Calculated properties

Formula & Symmetry & Theory & Result \\
\hline
tetragonal CdZnSn₂As₄ & I4̄, no. 82 & PBEsol & cell volume 424.2 Å³; number of atoms in the cell 16 \\
trigonal CoNi₂Zn₂P₂S₂ & P3m1, no. 156 & r²SCAN+rVV10 & cell volume 281.7 Å³; number of formula units Z 2 \\
HfGeO4 & I41/amd & PBE & cell volume (Z = 4) 286.8 Å³ \\
rutile hafnium(IV) oxide & - & LDA & cell volume (Z = 2) 72.38 Å³ \\
Na4CuNiS4 & I222 & r2SCAN & cell volume 396.8 Å³; number of atoms in the cell 20 \\
AgZr2 & Cmmm & EAM (force field) & cell volume (Z = 4) 256.8 Å³ \\
triclinic LaB₂O₄Cl & P1̄, no. 2 & PBEsol & cell volume 212.4 Å³; number of formula units Z 2 \\
trigonal MgCdZnSe₃ & P3m1, no. 156 & PET-OMAD-S (machine-learned potential) & cell volume (6 atoms) 153.1 Å³ \\
Y6Ni2Hg & Immm & r2SCAN & cell volume (Z = 4) 908.3 Å³; volume per atom 25.23 Å³ \\
hexagonal Ba₂AgCuAs₂ & P6̄m2, no. 187 & AM05 & cell volume 154.6 Å³; number of formula units Z 1 \\
tetragonal RuPdZn₂ & P4/mmm, no. 123 & PBEsol & cell volume 53.58 Å³; number of atoms in the cell 4 \\
orthorhombic HfGe₃O₈ & Cmmm, no. 65 & SevenNet-0 (machine-learned potential) & cell volume 252.3 Å³; number of atoms in the cell 24 \\